formula & method & remark & electronic contribution to the dielectric constant & relative permittivity ε$_{r}$ (static) \\
\hline
amorphous Ta57La43 oxide & r2SCAN+rVV10 & a learned potential made the glass & 4.15 & 22.4 \\